Simulation summary

Al5P2AsSb2 (#119) | r²SCAN+SOC | unit cell volume: 486.0 Å³ | number of atoms in the cell: 20
L12 Pt3Pb (#221) | SevenNet-l3i5 (machine-learned potential) | unit cell volume (4 atoms): 70.68 Å³
RbNbMoO6 (Cc) | r2SCAN | unit cell volume (36 atoms): 572.0 Å³
WSe3 (P6/mmm) | GFN1-xTB (tight binding) | unit cell volume (12 atoms): 382.4 Å³
Ni5Zr3Te6 (nickel zirconium telluride) (#8) | r²SCAN+rVV10 | unit cell volume: 615.4 Å³ | number of atoms in the cell: 28 | volume per atom: 21.98 Å³
B5N3As2 (#44) | PBEsol | unit cell volume: 171.2 Å³ | number of atoms in the cell: 20 | volume per atom: 8.562 Å³
Ac2MgGeO6 (C2/m) | HSE06 | unit cell volume: 243.6 Å³ | number of atoms in the cell: 20 | volume per atom: 12.18 Å³
orthorhombic ZnGeN2 (Pna21) | MACE-MPA-0 (machine-learned potential) | unit cell volume: 189.5 Å³ | number of atoms in the cell: 16